DFT results

formula	space group	system	method	lowest optical phonon at the zone centre (negative if imaginary) [cm⁻¹]
PdSb2 (palladium diantimonide)	Pnnm, No. 58	+2.4% strain applied along the [010] axis	DFT-r2SCAN	72.84
LaAgMgIn4	P4/mmm	-	PET-OMAD-S (machine-learned potential)	50.96
InTi3	I4/mmm, No. 139	-1% strain applied along the [001] axis	DFT-r2SCAN	136.8
Al4As3BNP	Cm, No. 8	-	DFT-PBEsol	-635.9